{"formula": "CsCl-type AlIr", "xc": "r2SCAN", "remark": "doubtful", "D(E) averaged from about 0.2 eV below to about 0.2 eV above E_F [states/eV per atom]": 0.239, "average electron speed at the Fermi level [10⁵ m/s]": 5.007}
{"formula": "antiperovskite CCdNi3", "sg": "No. 221", "xc": "LDA", "D(E) averaged from about 0.2 eV below to about 0.2 eV above E_F [states/eV per atom]": 0.806}
{"formula": "InAuAgSn", "sg": "P3m1", "xc": "PBE", "D(E) averaged from about 0.2 eV below to about 0.2 eV above E_F [states/eV per atom]": 0.358, "average electron speed at the Fermi level [10⁵ m/s]": 10.15}
{"formula": "MnSiZn2", "sg": "No. 225", "case": "at 12 gigapascals", "xc": "LDA", "remark": "doubtful", "D(E) averaged from about 0.2 eV below to about 0.2 eV above E_F [states/eV per atom]": 1.028, "average electron speed at the Fermi level [10⁵ m/s]": 2.613}